PBE+D3 predicts that tetragonal CoGa3 (P42/mnm) has a Co spin moment of 0.00 Bohr magnetons.